Stillinger-Weber (force field) predicts that monoclinic Zn4Cd3SSe6 in Cm (uniaxial ε_[010] = +1.5%, ε_⊥ = 0) has an E_strain of 1.986 meV/atom and a σ (uniaxial, tension positive) of 1.726 GPa.